Simulation summary

Task: estimate the hybrid DFT (HSE06) result for SrGe5Br12 (C2/m).
Answer: theoretical band gap with SOC 2.91 eV

Task: estimate the DFT (r2SCAN) result for SrZnOTe (P63mc).
Answer: bulk/shear modulus ratio 1.91, longitudinal elastic wave velocity (vl) 4.09 km s⁻¹, transverse sound velocity 2.27 km s⁻¹, average elastic wave velocity vm 2.53 km s⁻¹, ΘD 263 K and κph,min 0.59 W m-1 K-1

Q: What does DFT (r2SCAN) give for V2ZrB2 (I4/mmm)?
A: The main component Vzz of the EFG tensor at Zr is -4.97 ×10²¹ V/m², the asymmetry parameter of the electric field gradient at Zr is 0.00, the magnitude of CQ(Zr) is 21.2 MHz, the highest nuclear quadrupole resonance frequency of zirconium is 6.35 MHz, the main component Vzz of the EFG tensor at V is -2.18 ×10²¹ V/m² and the asymmetry parameter of the electric field gradient at V is 0.00.

Q: What does DFT (r2SCAN) give for Sn4La10O3 (I4/mmm)?
A: The DOS at EF with SOC is 0.87 per eV per atom.

Task: estimate the DFT (PBEsol) result for SnCu4P10 (R3m).
Answer: min. optical phonon freq. at Γ (imag. as negative) 60.24 cm⁻¹, direction-averaged lattice contribution to the thermal conductivity at 300 K 2.403 W m-1 K-1, κL (⊥ c, 300 K) 2.119 W m-1 K-1, κL,c(300 K) 2.972 W m-1 K-1 and lattice thermal conductivity (κxx + κyy + κzz)/3 at 300 K with one isotope per element 2.420 W m-1 K-1

Task: estimate the r2SCAN with HSE06 band edges result for O_i in wolframite TaInO4 (growth conditions giving the lowest defect formation energy).
Answer: defect formation enthalpy with the Fermi energy at midgap 3.09 eV

Q: What does vdW-DF-cx give for Zr4Ti4Si3Ge (I4mm)?
A: The theoretical Eg is 0.0 eV.

Q: What does DFT (r2SCAN) give for Al4Fe5V (P4/mmm)?
A: The mean ε2 over 800–2500 nm (interband only, no Drude term) is 37.

Q: What does AMSET without the carriers' screening of phonons (r2SCAN's bands fitted to HSE06's, with spin-orbit coupling) give for InTe (P63/mmc)?
A: The μh (AMSET, 300 K) is 207 cm²/(V s), the AMSET power factor S²σ at optimal hole doping at 300 K is 6.2 μW/(cm K²), the p-type Seebeck coefficient S (10¹⁹ cm⁻³, 300 K, AMSET) is 186 μV K⁻¹, the peak p-type ZT at 300 K with an assumed lattice thermal conductivity is 0.17, the AMSET-calculated p-type mobility at 300 K along the axis with the second-highest mobility is 63 cm²/(V s) and the Fröhlich scattering rate for holes in the pristine material at 300 K is 33.7 per ps.
In experiments on InTe (I4/mcm), the hole mobility is 150 cm²/(V s).

Task: estimate the r2SCAN with HSE06 band edges result for Al_Ge in Mg2GeS4 (Pnma).
Answer: spectral width of the emission at T = 300 K (e⁻ capture, initial q = 0) 0.45 eV

Task: estimate the r2SCAN+rVV10 result for CaI2(0001) [P-3m1] on AlSb(111)B [F-43m].
Answer: work of separation W_sep 0.173 J m-2, shortest distance across the interface 4.25 Å and interfacial dipole -0.165 eV

Task: estimate the DFT (r2SCAN) result for CuMgZn2Se4 (I-42m).
Answer: rms atomic displacement of copper per Cartesian direction at 0 K 0.051 Å, rms atomic displacement of magnesium per Cartesian direction at 0 K 0.062 Å, rms atomic displacement of zinc per Cartesian direction at 0 K 0.050 Å and rms atomic displacement of selenium per Cartesian direction at 0 K 0.045 Å

Q: What does r2SCAN+rVV10 give for C6H6BBrO2 (P-1)?
A: The single-crystal elastic constant C45 is -2.0 GPa, the single-crystal elastic constant C46 is 1.7 GPa and the single-crystal elastic constant C56 is -0.6 GPa.

Task: estimate the DFT (r2SCAN) result for BaCu2S2 (I4/mmm).
Answer: modulus of rigidity (G) 32 GPa and Young's modulus 84 GPa

Task: estimate the DFT (r2SCAN) result for MnNi6Al5 (Cmmm).
Answer: orbital-resolved DOS at EF for Mn 3d (eV⁻¹ per Mn atom) 0.29, orbital-resolved DOS at EF for Ni 3d (eV⁻¹ per Ni atom) 0.50 and orbital-resolved DOS at EF for Al 3p (eV⁻¹ per Al atom) 0.24

Task: estimate the DFT (r2SCAN) result for TiTbSi (P4/nmm).
Answer: single-crystal elastic constant C11 148 GPa, single-crystal elastic constant C12 84.5 GPa, single-crystal elastic constant C13 48.0 GPa, single-crystal elastic constant C33 176 GPa, single-crystal elastic constant C44 60.6 GPa and single-crystal elastic constant C66 94.9 GPa

Q: What does DFT (r2SCAN) give for Ti5Nb2Mo5 (C2/m)?
A: The real permittivity ε′ at 633 nm is -3.9 and the imaginary part of the relative permittivity at 633 nm is 25.

Q: What does DFT (r2SCAN) give for Fe_i migration in GaInAs2 (P-4m2) (ordered zinc-blende, q = +1, unpaired electrons: 3) (remark: The search reached its limit of time before it had tried every likely hop, so a lower path is likelier than usual)?
A: The energy barrier for migration within the (0 0 1) plane is 0.35 eV and the upper limit of the migration energy for three-dimensional diffusion is 0.52 eV.

Q: What does optB86b-vdW give for Pd3Te4 (R-3m)?
A: The density is 8.40 g/cm3, the energy above the lowest-energy combination of other phases is 24 meV/atom and the total DOS at the Fermi energy is 0.41 per eV per atom.

Q: What does the RPA on formation and cohesion (on r2SCAN's orbitals) give for Sc3Se4 (Cmmm)?
A: The E_coh (RPA) is 4.94 eV atom⁻¹ and the E_f (RPA) is -1.90 eV atom⁻¹.

Q: What does DFT (r2SCAN) give for Sr2Mn2OSe2F2 (I4/mmm)?
A: The modulus of rigidity (G) is 37.7 GPa, the Young's modulus is 95.6 GPa, the Poisson ratio (ν) is 0.27, the density is 5.11 g/cm3, the K is 65.3 GPa and the universal elastic anisotropy (AU) is 0.41.

Q: What does DFT (r2SCAN) give for CuCd2Pt3 (P-3m1)?
A: The density is 15.19 g/cm3, the average distance from each atom to its closest neighbor is 2.730 Å, the a-axis length is 2.881 Å, the cell length c is 13.29 Å and the average of the 12 shortest interatomic distances from the Cd site is 2.866 Å.

Q: What does DFT (PBEsol) give for a (010)-oriented surface of Mn2TaB4 (Immm) (7.8 Å slab)?
A: The workfunction is 5.0 eV.

Q: What does BLYP give for cubic Laves phase Al2Ce?
A: The a-axis length is 8.104 Å.
Measurements on it find a = 8.04 Å (C15 (Cu2Mg type)).

Q: What does r2SCAN+D3(BJ) give for NbTaI6Br2 (C2) (+0.75% strain applied along the [010] axis)?
A: The electron effective mass is 1.65 m₀.

Task: estimate the r2SCAN+U result for UCs2I2Br4 (I4/mmm).
Answer: U spin moment magnitude (with SOC) 1.81 Bohr magnetons and total spin magnetization with SOC 1.88 μB per formula unit

Task: estimate the DFT (r2SCAN) result for Zn3Pd4Ti (Pmma).
Answer: mean ε2 over 800–2500 nm (interband only, no Drude term) 43

Q: What does r2SCAN and r2SCAN+rVV10 give for Li2TeO3 (C2/c)?
A: The static dielectric constant κ is 6.

Q: What does DFT (r2SCAN) give for Ga5CrLa (P4/mmm)?
A: The bare plasma frequency ωpl is 3.34 eV, the √⟨v_F²⟩ is 4.91 ×10⁵ m/s, the product of resistivity and mean free path is 23.8 ×10⁻¹⁶ Ω m², the minimum plasma frequency is 2.34 eV, the maximum Drude plasma frequency is 3.74 eV and the product of bulk resistivity and mean free path (ρ0λ) along the optimal axis is 19.6 ×10⁻¹⁶ Ω m².

Q: What does r2SCAN+rVV10 give for BaAsF (C2/m)?
A: The orbital-resolved DOS at EF for Ba 5d (eV⁻¹ per Ba atom) is 0.051, the orbital-resolved DOS at EF for As 4s (eV⁻¹ per As atom) is 0.024, the orbital-resolved DOS at EF for As 4p (eV⁻¹ per As atom) is 0.21 and the orbital-resolved DOS at EF for F 2p (eV⁻¹ per F atom) is 0.003.

Q: What does DFT (r2SCAN) give for Ni5Ca2C3 (P4/mbm)?
A: The hyperbolic bandwidth is 0.00 eV and the mean ε2 over 800–2500 nm (interband only, no Drude term) is 28.

Q: What does DFT (r2SCAN) give for Ca3Rh2Ga3 (Pnma)?
A: The Rh 4d orbital occupancy per atom is 8.6, the barycentre of the filled part of the Rh 4d band referenced to the Fermi energy is -2.48 eV, the Ga 4s orbital occupancy per atom is 1.4, the barycentre of the filled part of the Ga 4s band referenced to the Fermi energy is -6.42 eV, the Ga 4p orbital occupancy per atom is 2.5 and the barycentre of the filled part of the Ga 4p band referenced to the Fermi energy is -2.27 eV.